Calculated properties

Calculations on Hf2TiCrN4 (Cmmm) with MACE-MPA-0 (machine-learned potential) yield a unit-cell volume of 169.1 Å³ and a number of atoms in the cell of 16.

With DFT (r2SCAN), we obtain for CaBe2Ge2-type NdNi2As2 a unit-cell volume (10 atoms) of 164.9 Å³ and a volume per atom of 16.49 Å³.

Calculations on ordered HgSe0.5Te0.5 (R3m) with DFT (PBE) yield a unit-cell volume (hexagonal axes) of 405.1 Å³ and a number of atoms in the cell of 12.

With DFT (PBEsol), we obtain for Ca2HgO3 (P-3m1) a unit-cell volume (Z = 1) of 82.87 Å³.

With DFT (r2SCAN), we obtain for Mg6Ti2NbPb3 (C2/m) a unit-cell volume of 491.3 Å³ and a number of atoms in the cell of 24.

With DFT (r2SCAN), we obtain for MnCo2Zn (Fm-3m) (remark: doubtful) a unit-cell volume of 189.1 Å³ and a number of formula units Z of 4.

With DFT (r2SCAN), we obtain for Sc3TiN4 (Cmmm) a unit-cell volume (16 atoms) of 172.6 Å³.

With DFT (PBEsol), we obtain for MoSi3C4 (P3m1) a unit-cell volume of 87.57 Å³ and a number of atoms in the cell of 8.